{"formula": "BaMnTaN3", "sg": "I4mm", "xc": "r²SCAN", "unit cell volume (12 atoms) [Å³]": 187.2}
{"formula": "Cs3RuO4", "sg": "I4/mmm", "xc": "GGA-PBEsol", "unit-cell volume (Z = 2) [Å³]": 352.2, "volume per atom [Å³]": 22.01}
{"formula": "VCo3", "sg": "P63/mmc", "xc": "r²SCAN+D3", "cell volume V [Å³]": 256.3, "number of atoms in the cell": 24}
{"formula": "CdZn4S2Se3", "sg": "R3m", "xc": "r²SCAN-L", "unit cell volume (hexagonal axes) [Å³]": 681.6, "number of formula units Z": 3}
{"formula": "Li2TaNbO6", "sg": "R3", "xc": "SevenNet-0+D3(BJ) (machine-learned potential)", "unit cell volume (hexagonal axes) [Å³]": 319.7, "number of atoms in the cell": 30}
{"formula": "MgCu2-type ScAl2", "xc": "r²SCAN", "cell volume V [Å³]": 431.8, "number of atoms in the cell": 24}
{"formula": "NaSmS2", "sg": "R-3m", "xc": "PET-OMat-S (machine-learned potential)", "volume of the unit cell (hexagonal axes, Z = 3) [Å³]": 288.9, "volume per atom [Å³]": 24.08}
{"formula": "LaSm5IrSe2", "sg": "Amm2", "xc": "GGA-PBEsol", "volume of the conventional unit cell [Å³]": 464.7, "number of formula units Z": 2, "volume per atom [Å³]": 25.82}
{"formula": "GaScN2", "sg": "P-4m2", "xc": "MACE-MPA-0 (machine-learned potential)", "unit cell volume (4 atoms) [Å³]": 52.59, "volume per atom [Å³]": 13.15}
{"formula": "Sr6As2NS", "sg": "P21/c", "xc": "r²SCAN+rVV10", "unit-cell volume [Å³]": 582.2, "number of formula units Z": 2}
{"formula": "Ta4Nb3Ti", "sg": "P4/mmm", "xc": "GGA-PBEsol", "unit cell volume [Å³]": 139.5, "number of formula units Z": 1}
{"formula": "C4H6O2Se2", "sg": "P-1", "xc": "r²SCAN+D4", "volume of the conventional unit cell [Å³]": 322.1, "number of formula units Z": 2}